Computed values

Within PET-MAD-S 1.6 (machine-learned potential), CdS (P3₁21) is found to have a cell volume V of 132.9 Å³ and a number of formula units Z of 3.
Pb₃SiGe₄ (R3m) was studied in PET-OMAD-S (machine-learned potential), where its cell volume V (hexagonal axes, Z = 3) equals 657.3 Å³.
half-Heusler DyNiSb was studied in r²SCAN+D3, where its cell volume V (12 atoms) equals 246.8 Å³.
Within r²SCAN+rVV10+SOC, C10H10Cl2HgN6O2 (P-1) is found to have a cell volume V (Z = 1) of 332.5 Å³ and a volume per atom of 10.73 Å³.